## AgCuScAlS4 (space group I-4, No. 82)
DFT-PBEsol results
unit cell volume (Z = 2): 325.9 Å³

## MgCdGa4S8 (space group P-4)
DFT-r2SCAN results
unit cell volume: 315.7 Å³
number of atoms in the cell: 14

## Na2NiSnTe4 (space group I-4, No. 82)
DFT-PBEsol results
unit cell volume (Z = 2): 475.3 Å³

## InAlS3 (space group R3c, No. 161)
DFT-PBE results
unit cell volume (hexagonal axes, Z = 6): 598.0 Å³
volume per atom: 19.93 Å³